Simulation summary

ScAlO$_3$ [Pmc2$_1$, #26]
functional: r2SCAN+rVV10
hole mass (harmonic mean over directions): 1.014 m_e

AgRbK2Cl4 [P2/m]
functional: r²SCAN
remark: doubtful
hole mass (harmonic mean over directions): 5.118 m_e

CdZnSi$_2$Sb$_2$P$_2$ [C2, #5]
functional: AM05
hole mass (harmonic mean over directions): 0.158 m_e
energy of mixing from CdZnSi2P4 and CdZnSi2Sb4 in the I-4 structure: 64.18 meV/atom

BeZrIrAl [F$\bar{4}$3m, #216]
functional: rSCAN
hole mass (harmonic mean over directions): 0.473 m_e

Mg$_3$BN$_3$ [P4/mmm, #123]
functional: MS1
remark: doubtful
hole mass (harmonic mean over directions): 0.833 m_e

MgHgTe$_2$ [Pmn2$_1$, #31], uniaxial strain ∥ [010]: -1.5%
functional: GGA-PBEsol
remark: doubtful
hole mass (harmonic mean over directions): 0.389 m_e

Li$_2$SrSe$_2$ [P$\bar{3}$m1, #164]
functional: GGA-PBEsol
hole mass (harmonic mean over directions): 0.508 m_e
shear modulus (Hill average): 27.00 GPa
Young's modulus (Hill average): 66.06 GPa
elastic constant C11: 72.53 GPa
elastic constant C12: 19.70 GPa

CsBiSTe [R3m, #160]
functional: r²SCAN
remark: doubtful
hole mass (harmonic mean over directions): 0.695 m_e

YPb$_2$NbO$_6$ [C2/m, #12]
functional: r²SCAN
hole mass (harmonic mean over directions): 0.803 m_e

Hg$_3$HfSe$_2$Br$_6$ [P2$_1$/c, #14]
functional: r²SCAN
hole mass (harmonic mean over directions): 1.674 m_e

SrO [Pm$\bar{3}$m, #221], 20 GPa
functional: LDA
hole mass (harmonic mean over directions): 0.722 m_e

MgZn$_3$Se$_3$Te [Amm2, #38]
functional: PBEsol+D3(BJ)
hole mass (harmonic mean over directions): 0.236 m_e

HgTl$_2$PbCl$_4$ [C2/m, #12]
functional: r²SCAN
hole mass (harmonic mean over directions): 0.562 m_e

Sr$_3$SiO$_5$ [P$\bar{4}$3m, #215]
functional: r²SCAN
remark: doubtful
hole mass (harmonic mean over directions): 1.385 m_e

BaSrHfS$_4$ [Cmmm, #65], (001) biaxial strain, ε = -0.5%
functional: vdW-DF3-opt2
remark: doubtful
hole mass (harmonic mean over directions): 0.840 m_e

AuInS$_2$ [P4$_2$/m, #84]
functional: GGA-PBEsol
hole mass (harmonic mean over directions): 0.919 m_e
shear modulus (Hill average): 5.22 GPa
Young's modulus (Hill average): 13.17 GPa
elastic constant C11: 10.29 GPa
elastic constant C12: 3.08 GPa

HfSiO4 [Cmmm]
functional: WC
hole mass (harmonic mean over directions): 1.688 m_e

Hf$_2$PtSe$_6$ [R$\bar{3}$, #148]
functional: LDA
hole mass (harmonic mean over directions): 0.336 m_e

K2Mg2SbBi [I-4m2]
functional: r²SCAN
remark: doubtful: two programs disagree under PBEsol
hole mass (harmonic mean over directions): 0.326 m_e

PbHfSiO$_5$ [C2/c, #15], (100) biaxial strain, ε = +1.5%
functional: r²SCAN
hole mass (harmonic mean over directions): 1.466 m_e
mean in-plane stress, positive in tension: 4.482 GPa

Ca$_2$Hf$_2$S$_3$O$_3$ [Fmm2, #42]
functional: GGA-PBEsol
remark: doubtful
hole mass (harmonic mean over directions): 0.704 m_e

CsK2At3 [P-3m1]
functional: LDA
hole mass (harmonic mean over directions): 0.890 m_e

Cd$_5$Mg$_2$STe$_6$ [Cm, #8]
functional: GGA-PBEsol
hole mass (harmonic mean over directions): 0.233 m_e

C$_{10}$H$_8$Cl$_2$CuI$_2$N$_2$ [P$\bar{1}$, #2], uniaxial strain ∥ [100]: +0.5%
functional: rVV10
hole mass (harmonic mean over directions): 1.905 m_e
largest spin moment on one atom: 0.531 μB
energy relative to the unstrained cell: 0.166 meV/atom
uniaxial stress, positive in tension: 0.067 GPa